First-principles data

compound	symmetry	functional	result
KPuS₃Zn	Cmcm	r2SCAN+rVV10 shifted to the HSE06 gap	theoretical optical absorption onset relative to Eg 0.55 eV; direct-transition absorption onset at α = 10 × 10⁴ cm⁻¹ 2.92 eV; direct optical absorption coefficient α at λ = 589 nm 0.00 per μm; ideal solar cell efficiency η (thickness L = 0.5 μm, direct absorption) 9.0 %
Pb4Ta2O9	P63/m	MACE-MPA-0 (machine-learned potential)	C44 23.26 GPa; ν_VRH 0.373; aggregate compressional wave velocity VP 3.712 km/s; polycrystalline shear wave velocity 1.672 km/s; Debye temperature ΘD from the average sound velocity 218.6 K
Au₄La₂LiMgZn₄	C2/m	r2SCAN	D(E) averaged from about 0.4 eV below to about 0.4 eV above EF 0.530 states/eV per atom; Voigt–Reuss–Hill shear modulus 13.92 GPa; VRH-averaged elastic modulus E 39.48 GPa; mixing energy relative to MgLaAu₂Zn₂ and LiLaAu₂Zn₂ in the P3̄m1 structure 1.823 meV atom⁻¹; ν_VRH 0.418; aggregate compressional wave velocity VP 3.261 km/s
Cs3Sn2Cl7	I4/mmm	r2SCAN+rVV10	conduction-band effective mass parallel to the ab plane 0.23 m0; me* along c 7.7 m0
Pb2BiNbO6	C2/m	DD-RSH-CAM	theoretical smallest valence-to-conduction band gap at the same k-point 3.291 eV
Hg₂MgSSe₂	P3̄m1	LDA	formation energy per atom -0.49 eV/atom
MgZn14Ga	Amm2	r2SCAN	first-neighbor distance r(Zn–Ga) 2.63 Å; minimum Zn–Zn interatomic distance 2.63 Å; first-neighbor distance r(Mg–Ga) 2.65 Å
RbVP2S7	C2	r2SCAN+rVV10	first-neighbor distance r(P–S) 2.01 Å; first-neighbor distance r(V–S) 2.42 Å; first-neighbor distance r(Rb–S) 3.43 Å